DFT results

r2SCAN meta-GGA run on Gd₇Rh₃ in #186 finished: magnetization M = 5.36 μB/atom